First-principles data

Formula, Symmetry, Case, Method, Remark, CBM depth below vacuum [eV], observed
FeSnP2O8(10-1) surface, "P2_1/m, #11", "top layer 2 O, then SnO, from the bulk band edges", HSE06, -, 4.29, -
Bi2CuO4, I4cm, "(100) surface, ending in half a plane of Cu over O, from the bulk band edges", HSE06, -, 2.77, -
Ba3Bi2P4O16(100) surface, "C2/c, #15", "top layer Ba, then O, from the bulk band edges", r²SCAN, -, 1.35, -
SrGeF, -, "(11-20) surface slab, about 8 Å thick (on the ordered crystal's own axes)", rMS-RPBEl, -, 2.63, -
cubic double perovskite BYNO(110) surface, -, 11.9 Å film, AM05, -, 2.07, -
SrCaO2, R-3m, "(21-34) surface, ending in SrCaO2 over SrCaO2, from the bulk band edges", r²SCAN, -, 0.21, -
AgCd2GaTe4 (silver cadmium gallium telluride), "I-42m, #121", "(101) surface, top layer half a layer of Ag, then Te, from the bulk band edges", HSE06, -, 4.08, -
rock-salt aluminum nitride(110) surface, -, "top layer AlN, then AlN, from the bulk band edges", HSE06, -, -0.22, AlN (P63mc): surface electron affinity = 1.9 eV
Ba(OH)Br, Pnma, "(100) surface, ending in H over Ba, from the bulk band edges", HSE06, -, 0.17, -
strontium pyrovanadate(110) surface, "C2/m, #12", 11.8 Å film, r²SCAN, -, 2.56, -
Cd2TeSe(11-20) surface, "P3m1, #156", "top layer Cd2TeSe, then Cd2TeSe, from the bulk band edges", HSE06, -, 4.62, -
kutnahorite (CaMnC2O6), -, "(10-14) surface, top layer O, then O and CaMnC2O2, from the bulk band edges", r2SCAN+U, -, 1.44, -
spinel MgRh2O4, Fd-3m, "(100) surface, ending in half a plane of Mg over 2 O, from the bulk band edges", HSE06, -, 2.23, -
hexagonal diamond silicon(0001) surface, "P6_3/mmc, #194", "top layer Si, then Si, from the bulk band edges", r²SCAN, -, 4.12, "Si (diamond, Fd-3m): surface electron affinity = 4.01 eV (300 K)"
uranium oxysulfide(100) surface, "P4/nmm, #129", 3.7 Å film, HSE06, doubtful, 3.47, -
orthorhombic antiperovskite Ba3GeO(100) surface, -, "top layer 2 Ba, then Ge, from the bulk band edges", r2SCAN+rVV10, -, 1.36, -